Simulation summary

HSE06 run on Sr7Ca3 (C2/m), Sc substituting for Sr (site 3 of 4), 2.86% Sc finished: DOS within ~0.4 eV of EF = 1.008 states/eV per atom
r2SCAN run on ScRuRhAl (Pmmm) finished: Vzz(Sc) = -1.39 ×10²¹ V/m², quadrupole asymmetry parameter for scandium = 0.71, magnitude of CQ(Sc) = 7.41 MHz, maximum scandium nuclear quadrupole resonance (NQR) frequency = 1.50 MHz, Vzz(Ru) = 6.02 ×10²¹ V/m², quadrupole asymmetry parameter for ruthenium = 0.06
r2SCAN+rVV10 with HSE06 band edges run on InGa2Sb3 (Cc), Mg_Ga defect, under growth conditions most conducive to the defect, on the 4a site at (0.5, 0.25, 1.0) finished: formation energy at the VBM for charge state 0 = 0.65 eV, formation energy at the VBM for charge state -1 = 0.67 eV
r2SCAN run on Ba2CuSi2O7 (C2/c) finished: Vzz(Ba) = 7.78 ×10²¹ V/m², quadrupole asymmetry parameter for barium = 0.37, magnitude of CQ(Ba) = 44.4 MHz, maximum barium nuclear quadrupole resonance (NQR) frequency = 22.7 MHz, Vzz(Cu) = -17.8 ×10²¹ V/m², quadrupole asymmetry parameter for copper = 0.19
r2SCAN+U run on Ba3MnGe2O8 (P-3m1) finished: shear modulus μ = 46.2 GPa, elastic modulus (E) = 119 GPa, Poisson's ratio (μ) = 0.28, calculated density = 5.71 g/cc, modulus of hydrostatic compression = 91.1 GPa, universal anisotropic index = 0.51
r2SCAN run on Sr3Cu4Ag2 (C2/m) finished: perceptual lightness L* = 80, CIE 1976 a* coordinate = -2, CIELAB b* (+ yellow, − blue) = 4, CIELAB chroma = 5
r2SCAN+rVV10 run on PbMg2Cl6 (P-31m) finished: me* (DOS) = 4.0 mₑ, effective conduction band density of states (300 K) = 2e+20 cm⁻³, energy separation between the two lowest conduction bands = 0.00 eV, effective mass (holes) = 1.3 mₑ, valence-band density-of-states effective mass = 1.9 mₑ, NV (300 K) = 6.7e+19 cm⁻³
AMSET (on r2SCAN's bands) run on LaPtI (P-3m1) finished: μe in the photodiode = 2.3 cm² V⁻¹ s⁻¹, hole drift mobility in the photodiode = 3.9 cm² V⁻¹ s⁻¹
r2SCAN run on MnFeGe (P-3m1) finished: volume per atom = 13.1 Å^3/atom
r2SCAN+rVV10 run on ordered SnTe0.5Se1.5 (Pm), at 300 kelvin finished: 100 × F_cubic/F_harmonic at classical thermal displacements = 18, percentage share of four-phonon interactions in the scattering of heat-conducting phonons = 5, coherence contribution to lattice thermal conductivity in percent = 2
r2SCAN run on CuAu-ordered InAlAs2 (P-4m2) finished: electron effective mass m* = 0.09 mₑ
r2SCAN+rVV10 with HSE06 band edges run on BaZnSnS4 (Fdd2), V_S defect, site 16b, x/a = 0.13, y/b = 0.46, z/c = 0.88 (remark: further charges may be stable) finished: E_ZPL (electron capture, initial charge +1) = 2.48 eV, Franck–Condon shift for electron capture at charge +1 = 0.75 eV, average phonon energy ⟨ħω⟩ for electron trapping at a defect of charge +1 = 27 meV, lower limit on the Huang–Rhys factor for electron capture by a center of charge +1 = 28.1, classical barrier for nonradiative electron capture in the +1 charge state = 1.01 eV, peak photon energy emitted if electron capture by the +1 charge state is radiative = 1.74 eV
r2SCAN run on (110)-oriented Ga2AsBi surface (I-42d), 6.4 Å thick film finished: surface electron affinity = 4.51 eV
r2SCAN run on Y3Ag2Ga4 (C2/m) finished: Vzz(Ag) = 14.6 ×10²¹ V/m², quadrupole asymmetry parameter for silver = 0.08
r2SCAN+rVV10 run on HgThMoSe6 (P1) finished: calculated density = 6.84 g/cc, energy above the convex hull of competing phases = 70 meV atom⁻¹, cohesive energy Ec = 4.19 eV per atom
r2SCAN run on Sc2TaFe (Imm2) (remark: metallic, and in good metals electrons carry most of the heat) finished: Pugh ratio (K/G) = 1.57, compressional wave velocity = 4.78 km s⁻¹, shear wave velocity = 2.80 km s⁻¹, mean sound velocity vm = 3.11 km s⁻¹, θD = 350 K, minimum lattice thermal conductivity κ_min = 0.83 W/(m·K)
r2SCAN run on CoPt5 (P4/mmm) finished: cobalt 3d density of states at the Fermi energy per eV per cobalt atom = 1.05, platinum 5d density of states at the Fermi energy per eV per platinum atom = 0.99
PET-OMAD-S (machine-learned potential) run on Ir4Rh4Zn4Al3Ge (P-42m) finished: formation energy from the elements = -0.63 eV per atom
HSEsol run on VSb2 (I4/mcm), lattice fixed to that of FeSb2 finished: computed band-gap energy = 0.00 eV
r2SCAN run on BaSr2In2 (P4/mbm) finished: plasma energy ħω_p = 2.94 eV, √⟨v_F²⟩ = 4.67 ×10⁵ m/s, interconnect figure of merit ρλ = 30.1 ×10⁻¹⁶ Ω m², minimum plasma energy ħω_p = 2.16 eV, plasma frequency along the direction where it is highest = 4.07 eV, resistivity–mean free path product along the best axis = 18.5 ×10⁻¹⁶ Ω m²
r2SCAN run on CaLa3Y3 (P-1) finished: bulk modulus B0 = 28 GPa
r2SCAN run on Ca2PdIn3 (P6_3/mmc) finished: minimum palladium–indium bond distance d_min = 2.87 Å, minimum calcium–indium bond distance d_min = 3.33 Å
r2SCAN+rVV10 run on CsCdAsS3 (P2_1/c) finished: minimum arsenic–sulfur bond distance d_min = 2.23 Å, minimum cadmium–sulfur bond distance d_min = 2.52 Å, minimum cesium–sulfur bond distance d_min = 3.51 Å
r2SCAN run on (20-21)-oriented NiAs-type ScTe surface finished: E_vac − EF = 3.15 eV